When Mg2LaAs2 (space group P-3m1) is calculated with mBEEF, the volume of the unit cell (5 atoms) is 119.1 Å³.
When dititanium trioxide (space group C2/m) is calculated with r²SCAN, the volume of the unit cell is 210.2 Å³ and the number of formula units Z is 4.
We ran PET-OMAD-S (machine-learned potential) on Al7NP6 (space group I-4m2) and found that its volume of the unit cell (28 atoms) is 521.1 Å³.
We ran PBE on TiHfSi4 (space group Amm2) and found that its volume of the unit cell is 185.5 Å³, its number of formula units Z is 2 and its volume per atom is 15.46 Å³.
We ran AM05 on Y4SbS3 (space group I4/mmm) and found that its volume of the unit cell (Z = 2) is 362.3 Å³.
When LiInS2 (space group I4/mcm) is calculated with optB88-vdW, the volume of the unit cell (16 atoms) is 342.2 Å³ and the volume per atom is 21.39 Å³.
We ran SCAN on Al5NiY3 (space group P-62m) and found that its volume of the unit cell is 179.0 Å³ and its number of formula units Z is 1.
We ran r²SCAN on Zr4Hf2Sc (space group R-3m) and found that its volume of the unit cell (hexagonal axes, 21 atoms) is 490.1 Å³ and its volume per atom is 23.34 Å³.
When C5Si7 (space group P3m1) is calculated with MEAM (force field), the volume of the unit cell (12 atoms) is 140.9 Å³.
We ran PBE+U on CrLaCaO4 (space group Cmcm) and found that its volume of the unit cell (28 atoms) is 367.4 Å³.
We ran BEEF-vdW on InCuPd4 (space group C2/m) and found that its volume of the unit cell is 192.5 Å³ and its number of formula units Z is 2.
We ran MS2 on rock-salt YbS (space group Fm-3m) and found that its volume of the unit cell is 167.0 Å³ and its number of formula units Z is 4.
We ran LDA on CSi11 (space group C2) and found that its volume of the unit cell is 422.5 Å³ and its number of atoms in the cell is 24.
We ran PBEsol on TaAuPtNi (space group I-4m2) and found that its volume of the unit cell (Z = 2) is 117.7 Å³.
When Ba3GaSn5H (space group P3m1) is calculated with r²SCAN, the volume of the unit cell is 313.2 Å³ and the number of atoms in the cell is 10.
We ran MACE-MPA-0 (machine-learned potential) on Mg4IrPdIn2 (space group P-6m2) and found that its volume of the unit cell is 160.6 Å³ and its number of atoms in the cell is 8.